Task: estimate the r²SCAN result for monoclinic FeZr$_{32}$Te$_{31}$ in Cm.
Answer: conventional cell volume 3158 Å³ and number of formula units Z 2

Task: estimate the HSE06+D3 result for CsAgCdTeSe in Pnma.
Answer: conventional cell volume (20 atoms) 578.2 Å³

Task: estimate the r2SCAN+rVV10 result for CsCl-type LiCl.
Answer: conventional cell volume (2 atoms) 34.40 Å³

Q: What does r²SCAN give for monoclinic Ge$_{5}$S$_{4}$Se in C2/m?
A: The conventional cell volume is 403.8 Å³ and the number of formula units Z is 2.

Task: estimate the r2SCAN+rVV10 result for tetragonal Pb$_{3}$O$_{4}$.
Answer: conventional cell volume (28 atoms) 512.4 Å³ and volume per atom 18.30 Å³

Q: What does GGA-PBEsol give for triclinic Li$_{3}$AgC$_{2}$O$_{6}$ in P1?
A: The conventional cell volume is 128.9 Å³ and the number of formula units Z is 1.

Q: What does r²SCAN give for MoTaNb2W4 in C2/m?
A: The conventional cell volume (16 atoms) is 264.0 Å³.

Task: estimate the r²SCAN result for monoclinic GeO$_{2}$ in C2/m.
Answer: conventional cell volume 176.5 Å³ and number of atoms in the cell 18

Task: estimate the GGA-PBEsol result for FeSi-type MnSi.
Answer: conventional cell volume (8 atoms) 89.43 Å³

Task: estimate the r2SCANh result for Hf15Ti7RuWO48 in Cmm2.
Answer: conventional cell volume 1691 Å³ and number of atoms in the cell 144

Task: estimate the GGA-PBEsol result for La4Co4AlGa in C2.
Answer: conventional cell volume 387.6 Å³ and number of formula units Z 2

Q: What does PBE+U give for rhombohedral Rb$_{4}$CaNi$_{3}$F$_{12}$ in R$\bar{3}$m?
A: The conventional cell volume (hexagonal axes) is 977.4 Å³ and the number of formula units Z is 3.

Task: estimate the PET-OMat-S (machine-learned potential) result for tetragonal Cr$_{3}$Pt$_{2}$Pd$_{5}$ in P4/mmm.
Answer: conventional cell volume (10 atoms) 142.1 Å³ and volume per atom 14.21 Å³

Q: What does GGA-PBEsol give for tetragonal AgPF$_{4}$ in P4/mmm?
A: The conventional cell volume is 73.56 Å³, the number of formula units Z is 1 and the volume per atom is 12.26 Å³.

Q: What does GGA-PBE give for trigonal Se in P3$_{1}$21 (remark: doubtful: it relaxed to a cell whose proportions differ from the given one's by over 8%)?
A: The conventional cell volume (3 atoms) is 87.04 Å³ and the volume per atom is 29.01 Å³.

Task: estimate the r2SCAN+rVV10 result for Rb2ReI2Cl4 in C2/m.
Answer: conventional cell volume (18 atoms) 572.4 Å³

Q: What does r²SCAN give for tetragonal Rb$_{3}$PdO$_{2}$ in P4$_{1}$2$_{1}$2?
A: The conventional cell volume is 596.2 Å³ and the number of formula units Z is 4.

Task: estimate the r²SCAN result for tetragonal Ta$_{5}$Mo$_{2}$C$_{8}$ in I4/mmm.
Answer: conventional cell volume (30 atoms) 341.4 Å³

Q: What does MEAM (force field) give for tetragonal TiAlN$_{2}$ in P4/mmm?
A: The conventional cell volume (Z = 1) is 36.80 Å³.

Q: What does HSE03 give for monoclinic Cu$_{2}$CdPbS$_{2}$Se$_{2}$ in C2?
A: The conventional cell volume (16 atoms) is 381.9 Å³ and the volume per atom is 23.87 Å³.

Q: What does r²SCAN give for monoclinic Pt$_{5}$Ag$_{3}$ in C2/m?
A: The conventional cell volume (Z = 2) is 254.4 Å³ and the volume per atom is 15.90 Å³.

Q: What does r²SCAN give for TlCoMnS3 in P21/m?
A: The conventional cell volume is 267.7 Å³ and the number of atoms in the cell is 12.

Task: estimate the PET-MAD-S 1.6+D3(BJ) (machine-learned potential) result for orthorhombic GeSe$_{2}$ in Fdd2.
Answer: conventional cell volume (Z = 24) 2093 Å³ and volume per atom 29.07 Å³

Q: What does r2SCAN+U give for Y2Cu2O5 in Pna21?
A: The conventional cell volume (Z = 4) is 472.0 Å³.